DFT results

Sc3RuSi3 in Pnma by DFT-r2SCAN -> mean interband ε2 from 800 to 2500 nm 33
GaAs(110)/Ni₃B interface by r²SCAN with HSE06 band edges (remark: this method failed its lab check) -> electron barrier 0.74 eV, hole barrier 0.49 eV
AgInS₂ (silver indium disulfide) in R3̄m, #166 by GW (G₀W₀@r²SCAN) -> calculated band gap 0.8 eV; vs experiment: AgInS2 (chalcopyrite, I-42d): band gap 1.9 eV (direct, at unspecified low temperature, electroreflectance)
SrNiGe2 in Cmcm, (001) surface, 6.3 Å film by DFT-r2SCAN -> mean distance to the nearest neighbour 2.598 Å, distance between the film's outermost nuclei 4.417 Å, shortest distance between two atoms 2.327 Å
Ba₁₂Ag₆Al in Im3̄, #204 by DFT-r2SCAN -> field gradient Vzz (Al) 0.00 ×10²¹ V/m²
MgIn₂(P₂S₆)₂ in P2, #3 by r²SCAN+rVV10 -> volume 22 Å³/atom
Sr2Al6O11 in Pnnm, Sr vacancy, site 4g at 0.04 0.15 0 by r²SCAN with HSE06 band edges (remark: further charges may be stable) -> zero phonon line (electron capture at charge -1) 4.20 eV, relaxation energy (electron capture at charge -1) 1.44 eV, mean phonon energy (electron capture at charge -1) 73 meV, lower bound on the Huang Rhys factor (electron capture at charge -1) 19.8, classical barrier to nonradiative capture (electron capture at charge -1) 1.32 eV, emission peak if radiative (electron capture at charge -1) 2.76 eV
Ca₃Cr₂Ti₃O₁₂ in Ia3̄d, #230, at a temperature of 300 K by r²SCAN+U -> frequency below which heat is carried (50%) 59 cm-1, frequency below which heat is carried (90%) 165 cm-1
CoSnF4 in P-1 by r²SCAN+U -> nearest neighbours (Co–F) 2.01 Å, nearest neighbours (Sn–F) 2.10 Å
HgGeSe in Pmn2₁, #31 by DFT-r2SCAN -> powder d 28.8 pm/V, largest d with pump and harmonic polarised alike 62.2 pm/V, Miller ratio 0.014 pm/V
CuAu₅ in Cmmm, #65 by DFT-r2SCAN -> unscreened plasma energy of free electrons 8.02 eV, least unscreened plasma energy over polarisations 7.85 eV, plasmonic quality −ε1/ε2 at 633 nm 1.7, sunlight absorbed by an opaque piece 22 %, daylight through a 10 nm film 48 %, width of hyperbolic range 0.00 eV
pyrite-type manganese ditelluride in Pa3̄, #205 by PBE0 -> spin moment of Mn 4.55 μB; vs experiment: ordered moment 5 μB (pyrite, for Mn)
SrZnSn in P6₃/mmc, #194 by DFT-r2SCAN (remark: metallic, and in good metals electrons carry most of the heat) -> electronic thermal conductivity by Wiedemann Franz at 300 K (PBEsol + spin-orbit coupling) 10 W/(m K), bulk over shear modulus 1.27, longitudinal sound speed 4.09 km/s, transverse sound speed 2.53 km/s, mean sound speed 2.79 km/s, Debye temperature 273 K, minimum lattice thermal conductivity 0.55 W/(m K)
MgP₂ in Pna2₁, #33 by DFT-HSE06 -> calculated smallest direct gap 2.365 eV
baddeleyite-type hafnium(IV) oxide, Ca_Hf center by PBE0 (remark: the host may rearrange around Ca_Hf(0)) -> transition level above valence band (0/-2) 1.60 eV
Rb₂NiAuBr₆ in I4/mmm, #139 by r²SCAN+U+rVV10 -> volume 30 Å³/atom